Simulation summary

Y3Zn4Al7 (C2/m) was studied in DFT-r2SCAN, where its density of states at the Fermi level equals 0.38 per eV per atom.

Within DFT-HSE06, YCuTeS (R-3m) is found to have a theoretical band gap of 1.93 eV.